Calculated properties

Calculations on paraelectric SbSI in Pnma with revPBE+D3, Reuss's bound, as under hydrostatic pressure yield a bulk modulus of 26 GPa. Calculations on monoclinic PdSi$_2$Sr$_2$ in C2/m with r2SCAN meta-GGA yield a bulk modulus of 54 GPa. Calculations on monoclinic Ni$_4$P$_4$V$_3$ in Pm with r2SCAN meta-GGA yield a bulk modulus of 184 GPa. With r2SCAN+rVV10, we obtain for tetragonal barium tritelluride (BaTe$_3$) in P$\bar{4}$2$_1$m a bulk modulus of 29 GPa. With r2SCAN+U, we obtain for Nd2CoMnO6 in P21/c a bulk modulus of 174 GPa. Calculations on triclinic B$_4$Mg$_3$Mn$_5$O$_{16}$ in P1 with r2SCAN+U yield a bulk modulus of 134 GPa. With SevenNet-l3i5 (machine-learned potential), we obtain for rhombohedral BaCuPtZn in R3m a bulk modulus of 56 GPa. With r2SCAN meta-GGA, we obtain for HoNi10Si2 in P4/nmm a bulk modulus of 189 GPa. With r2SCAN+rVV10, we obtain for tetragonal AlC$_2$KN$_4$ in I$\bar{4}$2d a bulk modulus of 23 GPa. Calculations on orthorhombic AlErPd in Pnma with r2SCAN meta-GGA yield a bulk modulus of 109 GPa. Calculations on rhombohedral BaGdO$_2$ in R$\bar{3}$m with r2SCAN meta-GGA yield a bulk modulus of 104 GPa. With r2SCAN meta-GGA, we obtain for Pd3AuO6 in Cmmm a bulk modulus of 186 GPa. Calculations on CuZnGaS3 in C222 with r2SCAN meta-GGA yield a bulk modulus of 84 GPa. Calculations on rhombohedral KS$_2$Ti in R3m with r2SCAN meta-GGA yield a bulk modulus of 58 GPa. Calculations on orthorhombic GaHf$_3$N in Cmcm with r2SCAN meta-GGA yield a bulk modulus of 170 GPa. With BLYP, we obtain for hexagonal BrCsF$_2$ in P6$_3$/mmc (remark: doubtful: it relaxed to a cell whose proportions differ from the given one's by over 8%) a bulk modulus of 12 GPa. Calculations on TiPt9Al2 in P4/mmm with r2SCAN meta-GGA yield a bulk modulus of 251 GPa. Calculations on triclinic MoNaO$_6$V in P1 with r2SCAN+rVV10 yield a bulk modulus of 73 GPa. Calculations on orthorhombic Ge$_2$LuNi in Immm with r2SCAN meta-GGA yield a bulk modulus of 117 GPa. With DFT (PBEsol), we obtain for cubic F$_6$ScV in Fm$\bar{3}$m a bulk modulus of 106 GPa. Calculations on trigonal Se$_2$SnTe$_2$Zr in P3m1 with rVV10 yield a bulk modulus of 31 GPa. Calculations on orthorhombic Cu$_3$Se$_2$Te$_2$V in Cmm2 with r2SCAN meta-GGA yield a bulk modulus of 37 GPa. With r2SCAN meta-GGA, we obtain for Mn6NiRh in P4/mmm a bulk modulus of 115 GPa. With r2SCAN+U, we obtain for rhombohedral MgNiO$_6$Pt$_2$ in R3 a bulk modulus of 189 GPa.